Simulation summary

## tetragonal AgCu<sub>4</sub>Ge<sub>3</sub>La<sub>2</sub> (No. 115)
DFT-r2SCAN results
width of hyperbolic range: 0.00 eV
mean interband ε2 from 800 to 2500 nm: 32

## orthorhombic Ag<sub>2</sub>Si<sub>2</sub>Y<sub>5</sub> (No. 64)
DFT-r2SCAN results
width of hyperbolic range: 0.00 eV
mean interband ε2 from 800 to 2500 nm: 29

## Y4Ir2Cu (R-3m)
DFT-r2SCAN results
width of hyperbolic range: 0.00 eV
mean interband ε2 from 800 to 2500 nm: 22

## ScZnAl (P63/mmc)
DFT-r2SCAN results
width of hyperbolic range: 0.00 eV
mean interband ε2 from 800 to 2500 nm: 21

## hexagonal CuGe (No. 194)
DFT-r2SCAN results
width of hyperbolic range: 0.00 eV
mean interband ε2 from 800 to 2500 nm: 42

## Sc2Zn3In3 (Pm)
DFT-r2SCAN results
width of hyperbolic range: 0.00 eV
mean interband ε2 from 800 to 2500 nm: 38

## orthorhombic CuRuY<sub>3</sub> (No. 59)
DFT-r2SCAN results
width of hyperbolic range: 0.00 eV
mean interband ε2 from 800 to 2500 nm: 38